Computed values

r²SCAN gives the (211) surface of Ge2AsO6 (P42/mnm, #136) an E_surf of 0.3 J/m^2.

r2SCAN+rVV10 predicts that C7H7MnN7O (Cc, #9) has a Néel point of 133 K, a magnetic ordering temperature in the mean-field approximation of 214 K, a θCW of -221 K, a width of the magnon spectrum of 22 meV, a maximum spin wave speed c_max of 14 km s⁻¹ and a smallest spin wave velocity of 8.3 km s⁻¹.